First-principles data

Within DFT (r2SCAN), Sr<sub>3</sub>SmRhO<sub>6</sub> (strontium samarium rhodium oxide) in R-3c (at a temperature of 600 K) is found to have a cubic forces at classical thermal displacements percent of harmonic of 21, a four phonon percent of heat carrying phonons scattering of 9 and a tunnelling percent of conductivity of 21. The (010) surface plane of orthorhombic SrSnO<sub>3</sub> in Pnma was studied in DFT (r2SCAN), where its surface energy equals 1.3 J/m2. intermetallic La<sub>2</sub>Au<sub>4</sub>AgGa<sub>3</sub> in C222 was studied in DFT (PBEsol), where its density of states within about 0.4 eV of the Fermi level equals 0.586 states/eV per atom. InPSeS<sub>3</sub> in P1 was studied in r²SCAN+rVV10 and r²SCAN (remark: signs depend on the cell's orientation), where its piezoelectric stress coefficient (e31) equals -0.19 C/m², its piezoelectric stress coefficient (e32) equals 0.23 C/m², its piezoelectric stress coefficient (e33) equals 0.04 C/m², its piezoelectric stress coefficient (e34) equals 0.04 C/m², its piezoelectric stress coefficient (e35) equals 0.03 C/m² and its piezoelectric stress coefficient (e36) equals -0.21 C/m².